Mo2Ni3P (space group R-3m, no. 166), partner: Zn(0001) / r²SCAN+rVV10 / work of adhesion to Zn(0001) by r2SCAN+rVV10 3.37 J/m²